Computed values

crystal & space group & theory & Bi–F nearest-neighbor distance [Å] & K–F nearest-neighbor distance [Å] & Fr–F nearest-neighbor distance [Å] \\
\hline
Fr2KBiF6 & Fm-3m & r²SCAN & 2.26 & 2.56 & 3.42 \\